Cu1 S1 Se1 Y1 (space group P3m1) / r2SCAN shifted to the HSE06 gap / ordinary index no at 589 nm (E ⊥ c) 3.02 / real part of the refractive index for E ∥ c at 589 nm 2.99
La2MnFeO6 (space group P-1) / r2SCAN+U shifted to the HSE06 gap / principal refractive index at 589 nm (53° from b) 3.57 / refractive index at 589 nm at 13° to the c axis 3.60 / refractive index at 589 nm in a direction 28° from the a axis 3.87
barium sulfate (space group Cmcm) / r2SCAN shifted to the HSE06 gap / refractive index along the a axis at 589 nm 1.59 / n (E ∥ b, λ = 589 nm) 1.62 / real part of the refractive index for E ∥ c at 589 nm 1.59 [experimental value: BaSO4 (Pnma): refractive index 1.637 (single value); BaSO4 (baryte, Pnma): refractive index 1.648 (at 589.3 nm)]
Be2B24C (space group C222) / r2SCAN shifted to the HSE06 gap / refractive index along the a axis at 589 nm 2.95 / n (E ∥ b, λ = 589 nm) 3.00 / real part of the refractive index for E ∥ c at 589 nm 2.91
Li3OsCl8 (space group C222) / r2SCAN shifted to the HSE06 gap / refractive index along the a axis at 589 nm 2.21 / n (E ∥ b, λ = 589 nm) 2.34 / real part of the refractive index for E ∥ c at 589 nm 2.54
CsAgPuSe3 (space group Cmcm) / r2SCAN+rVV10 shifted to the HSE06 gap / refractive index along the a axis at 589 nm 2.63 / n (E ∥ b, λ = 589 nm) 2.50 / real part of the refractive index for E ∥ c at 589 nm 1.90
C₁₂H₁₁Br₂NO₄ (space group P1̄) / r2SCAN+rVV10 shifted to the HSE06 gap / refractive index at 589 nm nearly parallel to a* 1.61 / refractive index at 589 nm at 6° to the c axis 1.79 / refractive index at 589 nm nearly normal to the ac plane 1.92
K2 La1 Pr1 S4 (space group P2/m) / r2SCAN+rVV10 shifted to the HSE06 gap / refractive index n for 589 nm light polarised normal to (001) 2.16 / refractive index along the a axis at 589 nm 2.31 / n (E ∥ b, λ = 589 nm) 2.31
ZnFeAs2O7 (space group P21/c) / r2SCAN+U shifted to the HSE06 gap / refractive index at 589 nm at 47° to the c axis 1.85 / refractive index at 589 nm in a direction 22° from the a axis 1.89 / n (E ∥ b, λ = 589 nm) 1.90
CaErAgTe3 (space group P21/m) / r2SCAN+rVV10 shifted to the HSE06 gap / refractive index at 589 nm at 7° to the c axis 3.24 / n (E ∥ b, λ = 589 nm) 3.37 / refractive index at 589 nm nearly parallel to a* 3.44
F5 H8 N2 Nb1 O1 (space group C2/c) / r2SCAN+rVV10 shifted to the HSE06 gap / refractive index at 589 nm nearly parallel to a* 1.53 / n (E ∥ b, λ = 589 nm) 1.56 / refractive index at 589 nm at 7° to the c axis 1.67
triclinic CaGe₂O₅ / r2SCAN shifted to the HSE06 gap / refractive index at 589 nm in a direction 50° from the a axis 1.82 / refractive index at 589 nm at 35° to the c axis 1.85 / principal refractive index at 589 nm (40° from b) 1.87